Computed values

[r²SCAN with HSE06 band edges] Ba₃SiO₅ [I4/mcm], silicon vacancy defect (remark: further charges may be stable): (3−/4−) level relative to the valence band maximum = 1.96 eV, (3−/4−) level's depth below the conduction band minimum = 3.05 eV
[r²SCAN+rVV10] NH₄AlF₄ [P4₂/mbc]: F 2p PDOS per atom integrated over occupied states = 5.7, centre of gravity of the occupied F 2p states with respect to the top of the valence band = -1.73 eV
[r²SCAN] Lu5Y3O12 [I212121]: maximum polar-mode LO frequency ωLO = 621 cm⁻¹
[r²SCAN] La₂AgAu₂ [P4/mbm]: CIELAB lightness L* = 77, a* (CIELAB colour) = 3, b* coordinate in CIELAB colour space = 14, C* (CIELAB color) = 15
[HSE] PtNi₅ [P-6m2], biaxial ε∥ = -0.75%, (0001) plane (remark: doubtful: the run may have ended in a false, metastable or unconverged electronic or spin state; without LO-TO splitting): ω_max(Γ) = 355 cm⁻¹
[GGA-PBEsol] Ca₃STe₂ [I4/mmm]: ΘD (elastic) = 291.9 K
[r²SCAN+rVV10] amorphous Ge48Si16S36 (remark: a learned potential made the glass; this method failed its lab check; its conductivities tend to be low): harmonic Allen-Feldman heat conductivity at 300 K = 0.292 W/(m·K), thermal diffusivity (300 K) = 0.188 mm²/s
[PBEsol+DMFT at 600 K with a fixed double counting, paramagnetic] MnAs₂ [Pnnm], double counting: fixed, bands: pbesol, kelvin: 600: DMFT bandgap Eg in the PM phase = 0.0 eV, DMFT mass enhancement = 2.47, DMFT electronic specific heat coefficient per formula unit = 25.1 mJ/(mol K²), largest dynamically screened local magnetic moment along a single axis in the paramagnetic phase (DMFT) = 1.17 μB, max. local √⟨m_z²⟩ (DMFT) = 2.14 μB
[MACE-MPA-0 (machine-learned potential)] Ta₄Fe₃ [P6/mmm]: GH = 80.60 GPa, Hill Young's modulus EH = 213.8 GPa, second-order elastic constant C11 = 326.8 GPa, second-order elastic constant C12 = 165.1 GPa, second-order elastic constant C13 = 131.4 GPa, second-order elastic constant C33 = 336.5 GPa
[HSE06 + SOC] Ba₂Cu₂ZrS₅ [C2/m], electron carriers: Seebeck coefficient S at T = 300 K and doping concentration 1e+18 cm⁻³ = -469 uV/K, Seebeck coefficient S at T = 300 K and doping concentration 1e+19 cm⁻³ = -275 uV/K, Seebeck coefficient S at T = 300 K and doping concentration 1e+20 cm⁻³ = -116 uV/K, Seebeck coefficient S at T = 300 K and doping concentration 1e+21 cm⁻³ = -30 uV/K
[r²SCAN+rVV10] Ti5S8 [Cm]: Ti 3d PDOS per atom integrated over occupied states = 2.8, occupied Ti 3d band centre relative to EF = -3.34 eV, S 3p PDOS per atom integrated over occupied states = 4.6, occupied S 3p band centre relative to EF = -4.00 eV
[HSE] amorphous InGaZnO4, Au on In's site, mean over sites (remark: this method missed its lab check; a learned potential made the glass; often inside a band): vertical charge transition level above the VBM, charge -1 to -2 = 3.66 eV, -1 → -2 charge transition level below the conduction band bottom, atoms fixed in the relaxed structure of charge state -1 = -0.95 eV
[r²SCAN] Ba₃Sr₄O₇ [Immm]: energy above the convex hull = 36 meV atom⁻¹, energy of cohesion = 5.22 eV/atom, mass density = 5.46 g/cm^3
[GGA-PBEsol] Sc₄PAsBi₂ [P2/m]: volume = 22.3 Å3/atom
[r²SCAN] Pb₂MgSSe₂ [Imm2], uniaxial [100] strain of +1.5%, laterally clamped (remark: without LO-TO splitting): ω_max(Γ) = 206 cm⁻¹
[r²SCAN] La₂InO₂ [I4/mmm]: Pugh ratio (K/G) = 1.79, compressional wave velocity = 4.06 km/s, vt = 2.30 km/s, average speed of sound = 2.55 km/s, θ_Debye = 264 K, κph,min = 0.58 W/(m·K)